DFT results

Task: estimate the r2SCAN+rVV10 result for BaCaCdSb₂ [Cmc2₁, orthorhombic] (at 300 K).
Answer: median free path (heat carriers) 24 nm, median speed (heat carriers) 1.7 km/s and median lifetime (heat carriers) 12 ps

Q: What does PBEsol give for BeMgCd₂Te₄ [Cm, monoclinic]?
A: The volume is 30.6 Å³/atom.

Task: estimate the r2SCAN+U result for CeHfF₇ [P2₁, monoclinic].
Answer: nearest neighbours (Hf–F) 2.00 Å and nearest neighbours (Ce–F) 2.28 Å

Task: estimate the r²SCAN result for Hf₂IrSi₂ [C2/m, monoclinic] (at 4 GPa).
Answer: computed band gap 0.00 eV

Q: What does r²SCAN give for Sc₆TeSe₃S₂ [C2/m, monoclinic]?
A: The mean Bader charge (Sc) is 1.57 e, the mean Bader charge (Te) is -1.37 e, the mean Bader charge (Se) is -1.49 e and the mean Bader charge (S) is -1.79 e.

Task: estimate the r2SCAN+rVV10 with HSE06 band edges result for the point defect Al_Ge in Rb₂GeS₃ [C2/m, monoclinic].
Answer: transition level above valence band (+1/0) 0.72 eV, transition level below conduction band (+1/0) 2.67 eV, transition level above valence band (0/-1) 0.98 eV and transition level below conduction band (0/-1) 2.41 eV

Measurements on Fe3Ga (Fm-3m) find an ordered moment of 2.18 μB (for Fe, 298 K, site D).
Q: What does r²SCAN give for D019 Fe₃Ga (spins up-up-down)?
A: The density of states within about 0.2 eV of the Fermi level is 0.915 states/eV per atom, the spin polarisation near the Fermi level is 20.51 % and the largest spin moment on one atom is 2.493 μB.

Q: What does r2SCAN+U give for AgMn₃O₈ [C2/m, monoclinic]?
A: The rms displacement at 298 K (Ag, a) is 0.099 Å, the rms displacement at 298 K (Ag, b) is 0.113 Å, the rms displacement at 298 K (Ag, c) is 0.078 Å, the rms displacement at 298 K (Mn, a) is 0.074 Å, the rms displacement at 298 K (Mn, b) is 0.068 Å and the rms displacement at 298 K (Mn, c) is 0.082 Å.

Q: What does r²SCAN give for Ti₅Mo₄Zn [P4/mmm, tetragonal]?
A: The field gradient Vzz (Zn) is -4.07 ×10²¹ V/m², the field gradient's asymmetry (Zn) is 0.00, the quadrupole coupling size (Zn) is 12.0 MHz and the highest NQR line (Zn) is 3.60 MHz.

Q: What does r2SCAN+rVV10 give for Cs₂(SeH)I [P2₁/m, monoclinic]?
A: The electrons per atom (filled shells, I 5p) is 5.7 and the band centre from the valence band top (filled shells, I 5p) is -1.41 eV.

Task: estimate the r2SCAN+rVV10 result for PrSbTe [P4/nmm, tetragonal].
Answer: nearest neighbours (Sb–Sb) 3.07 Å and nearest neighbours (Pr–Te) 3.22 Å

Q: What does r2SCAN+rVV10 give for Ag₂PaBr₈ [C2/m, monoclinic]?
A: The formation energy is -0.98 eV/atom.